Calculated properties

DFT-r2SCAN gives the scandium molybdenum germanide ScMoGe (Pnma, no. 62) an elastic stiffness constant C44 of 107 GPa, an elastic stiffness constant C55 of 80.0 GPa and an elastic stiffness constant C66 of 113 GPa. r²SCAN+U gives Co2Ge3O8 (C2/m) an elastic stiffness constant C11 of 225 GPa, an elastic stiffness constant C12 of 87.0 GPa, an elastic stiffness constant C13 of 111 GPa, an elastic stiffness constant C22 of 377 GPa, an elastic stiffness constant C23 of 126 GPa and an elastic stiffness constant C33 of 313 GPa.